SrTaO$_{2}$N (Ama2, #40) by r2SCAN + spin-orbit coupling → hole-band spin splitting 0.00 meV, conduction band spin-splitting energy 0.00 meV, conduction-band spin-splitting coefficient α 0.11 eV Å
LiAgBi$_{2}$S$_{4}$ (P2/m, #10) by r2SCAN + spin-orbit coupling → hole-band spin splitting 0.00 meV, valence-band spin-splitting strength α$_{v}$ 0.00 eV Å, conduction band spin-splitting energy 0.00 meV, conduction-band spin-splitting coefficient α 0.00 eV Å
SrSi$_{7}$P$_{10}$ (P1, #1) by r2SCAN + spin-orbit coupling → hole-band spin splitting 0.00 meV, conduction band spin-splitting energy 0.00 meV
Ca$_{6}$VN$_{5}$ (P6$_{3}$/mcm, #193) by r2SCAN + spin-orbit coupling → hole-band spin splitting 0.00 meV, valence-band spin-splitting strength α$_{v}$ 0.00 eV Å, conduction band spin-splitting energy 0.00 meV, conduction-band spin-splitting coefficient α 0.00 eV Å
C$_{17}$H$_{12}$O$_{5}$ (P2$_{1}$, #4) by r2SCAN + spin-orbit coupling → hole-band spin splitting 0.00 meV, conduction band spin-splitting energy 0.00 meV
CaWO$_{4}$ (P2$_{1}$/c, #14) by r2SCAN + spin-orbit coupling → hole-band spin splitting 0.00 meV, valence-band spin-splitting strength α$_{v}$ 0.00 eV Å, conduction band spin-splitting energy 0.00 meV, conduction-band spin-splitting coefficient α 0.00 eV Å
C₂H₆AlCl₃Te (No. 57) by r2SCAN + spin-orbit coupling → hole-band spin splitting 0.00 meV, valence-band spin-splitting strength α$_{v}$ 0.00 eV Å, conduction band spin-splitting energy 0.00 meV, conduction-band spin-splitting coefficient α 0.00 eV Å
Cs2Rb2CdP2 (R-3m) by r2SCAN + spin-orbit coupling → hole-band spin splitting 0.00 meV, valence-band spin-splitting strength α$_{v}$ 0.00 eV Å, conduction band spin-splitting energy 0.00 meV, conduction-band spin-splitting coefficient α 0.00 eV Å
Na$_{2}$YCl$_{5}$ (Cmcm, #63) by r2SCAN + spin-orbit coupling → hole-band spin splitting 0.00 meV, valence-band spin-splitting strength α$_{v}$ 0.00 eV Å, conduction band spin-splitting energy 0.00 meV, conduction-band spin-splitting coefficient α 0.00 eV Å
Mg3(AsO4)2·8H2O (C2/m) by r2SCAN + spin-orbit coupling → hole-band spin splitting 0.00 meV, valence-band spin-splitting strength α$_{v}$ 0.00 eV Å, conduction band spin-splitting energy 0.00 meV, conduction-band spin-splitting coefficient α 0.00 eV Å
Sr3B6O11F2 (P21) by r2SCAN + spin-orbit coupling → hole-band spin splitting 0.00 meV, conduction band spin-splitting energy 0.00 meV
Na1 O4 Si1 Tl1 (Pnma) by r2SCAN + spin-orbit coupling → hole-band spin splitting 0.00 meV, valence-band spin-splitting strength α$_{v}$ 0.00 eV Å, conduction band spin-splitting energy 0.00 meV, conduction-band spin-splitting coefficient α 0.00 eV Å
AgAs$_{3}$S$_{5}$ (C2/m, #12) by r2SCAN + spin-orbit coupling → hole-band spin splitting 0.00 meV, valence-band spin-splitting strength α$_{v}$ 0.00 eV Å, conduction band spin-splitting energy 0.00 meV, conduction-band spin-splitting coefficient α 0.00 eV Å
C$_{13}$H$_{10}$Cl$_{2}$N$_{2}$PdS (P$\bar{1}$, #2) by r2SCAN + spin-orbit coupling → hole-band spin splitting 0.00 meV, valence-band spin-splitting strength α$_{v}$ 0.00 eV Å, conduction band spin-splitting energy 0.00 meV, conduction-band spin-splitting coefficient α 0.00 eV Å
C$_{12}$H$_{12}$BrPS (P$\bar{1}$, #2) by r2SCAN + spin-orbit coupling → hole-band spin splitting 0.00 meV, valence-band spin-splitting strength α$_{v}$ 0.00 eV Å, conduction band spin-splitting energy 0.00 meV, conduction-band spin-splitting coefficient α 0.00 eV Å
Sr2ZnUO6 (P21/c) by r2SCAN + spin-orbit coupling → hole-band spin splitting 0.00 meV, valence-band spin-splitting strength α$_{v}$ 0.00 eV Å, conduction band spin-splitting energy 0.00 meV, conduction-band spin-splitting coefficient α 0.00 eV Å